formula	symmetry	method	remark	result
Mn6IrPd	No. 187	DFT (r2SCAN)	doubtful	conventional cell volume (Z = 1) 91.89 Å³
In2GeBi2	C2/m	DFT (PBEsol)	-	conventional cell volume (20 atoms) 533.5 Å³
ordered CdSiAs1.5P0.5	No. 5	PET-OMAD-S (machine-learned potential)	-	cell volume (16 atoms) 367.6 Å³; volume per atom 22.98 Å³
ordered Al0.75In0.25P	No. 215	DFT (PBEsol)	-	cell volume 172.7 Å³; number of atoms in the cell 8; volume per atom 21.59 Å³